CsSnBi (P63mc)
functional: DFT-HSE06
theoretical band gap Eg: 0.2 eV

C14H12Fe2N2O6 (P21/c)
functional: r2SCAN+rVV10
EFG tensor eigenvalue Vzz for N: 6.53 ×10²¹ V/m²
EFG asymmetry parameter η at the N site: 0.59
magnitude of the N quadrupole coupling constant: 3.23 MHz
highest N NQR frequency: 2.90 MHz
EFG tensor eigenvalue Vzz for Fe: 11.2 ×10²¹ V/m²
EFG asymmetry parameter η at the Fe site: 0.38

FeSeF7 (C2/c, no. 15)
functional: r2SCAN+U+rVV10
theoretical band gap Eg: 3.2 eV

Heusler Cu2HfAl (Fm-3m, no. 225)
functional: DFT-r2SCAN
ρ_calc: 9.45 g/cm^3
E_hull (compound itself excluded from the hull): 14 meV/atom
cohesive energy: 4.79 eV per atom
N(EF): 0.28 per eV per atom

In2GaAl3As6 (P31m, no. 157)
functional: DFT-r2SCAN
atomic volume: 25 Å3/atom

PrPdSb (P63/mmc, no. 194)
functional: DFT-r2SCAN
bare intraband plasma frequency ħω_p: 1.86 eV
minimum unscreened plasma energy over polarizations: 1.18 eV
lowest plasmon energy ħω_pl: 13.21 eV
solar absorptivity of the opaque material: 52 %
light transmittance τv of a 10 nm layer: 33 %
spectral width of the hyperbolic regime: 0.10 eV

Na4OsO5 (I4, no. 79)
functional: DFT-HSE06
theoretical smallest direct gap: 1.68 eV

GeP2 (Pa-3, no. 205), pressure: 4 GPa
functional: DFT-HSE06
theoretical band gap Eg: 0.0 eV

HfZrZnAg (P4mm), on the lattice of HfZrAuAg
functional: DFT-r2SCAN
phonon resistivity ρph perpendicular to c at T = 300 K: 18.92 uOhm cm
ρph(300 K) along c: 82.89 uOhm cm
electron-phonon interaction constant lambda: 0.277
average distance an electron travels between collisions at 300 K: 8.347 nm

Be4MgSe4Te (Imm2, no. 44)
functional: DFT-PBEsol
mh* (harmonic average over directions): 0.466 m_e

Ca3Au2Sb (P-3m1, no. 164)
functional: DFT-r2SCAN
remark: metallic, and in good metals electrons carry most of the heat
bulk-to-shear modulus ratio: 2.10
vl: 3.28 km s⁻¹
transverse speed of sound: 1.77 km s⁻¹
Debye velocity: 1.97 km s⁻¹
Debye characteristic temperature: 199 K
minimal lattice thermal conductivity (k_min): 0.44 W/mK

RbGeVI6 (P312, no. 149)
functional: r2SCAN+U+rVV10
Nv at 300 K: 7.8e+19 cm⁻³
energy separation to the next valence band of the same spin: 0.54 eV
energy separation between the spin-up and spin-down valence-band maxima: 0.23 eV

FeCo4 (R-3m)
functional: PBEsol+SOC
theoretical band gap Eg: 0.0 eV

CoNi3Ge2 (P4mm, no. 99)
functional: RPA@r2SCAN
enthalpy of formation: -0.2 eV per atom

HgCd2O3 (R-3m, no. 166), substitutional indium impurity at the cadmium site
functional: DFT-HSE06
remark: further charges may be stable
ε(0/+) − Ev: 1.30 eV
Ec − ε(0/+): 0.02 eV

inverse trirutile Cr2TeO6, at T = 600 K
functional: r2SCAN+U
third-order anharmonic force in classically sampled thermal configurations as a percent of the harmonic force: 18
4ph percentage of the scattering rate of heat-carrying modes: 6
100 × κC/(κP + κC): 3